In3P2As (No. 44) / PET-OMAD-S (machine-learned potential) / cell volume V 315.6 Å³ / number of atoms in the cell 12
La5Si3 (I4/mcm) / r2SCAN0 / cell volume V (Z = 4) 908.2 Å³ / volume per atom 28.38 Å³
LiCuCl2 (No. 166) / DFT (PBE) / cell volume V (hexagonal axes, 12 atoms) 205.6 Å³
MnP-type molybdenum monoarsenide (No. 62) / DFT (PBEsol) / cell volume V 126.8 Å³ / number of atoms in the cell 8
AcAl2AmO6 (No. 138) / r2SCAN meta-GGA / cell volume V (Z = 4) 442.4 Å³ / volume per atom 11.06 Å³
silver subfluoride (Ag2F) / r2SCAN meta-GGA / cell volume V 44.46 Å³ / number of formula units Z 1 / volume per atom 14.82 Å³
Eu2ZnVO2S2 (P3m1) / r2SCAN meta-GGA / cell volume V (8 atoms) 147.7 Å³
In2GaAlO6 (No. 187) / r2SCAN meta-GGA / cell volume V 112.4 Å³ / number of formula units Z 1
Y3Co2Sn5Ge2 (No. 65) / DFT (PBE) / cell volume V 525.8 Å³ / number of formula units Z 2
BaPbCdO2Br2 (Cm) / r2SCAN+rVV10 / cell volume V 336.9 Å³ / number of formula units Z 2
SnH2F2 (No. 4) / rVV10 / cell volume V (10 atoms) 149.1 Å³ / volume per atom 14.91 Å³
C4H7BrINS2 (No. 9) / HSE06 hybrid DFT / cell volume V 1071 Å³ / number of atoms in the cell 64
BeGaB3O7 (No. 12) / HSE06 hybrid DFT / cell volume V (48 atoms) 362.4 Å³
Cs3LiVS5 (No. 12) / DFT (PBE) / cell volume V (Z = 4) 1395 Å³ / volume per atom 34.87 Å³
NiCu3 (Pm-3m) / PW91 / cell volume V 46.04 Å³ / number of formula units Z 1 / volume per atom 11.51 Å³
α-tellurium dioxide (No. 92) / revTPSS / cell volume V (Z = 4) 177.2 Å³ / volume per atom 14.77 Å³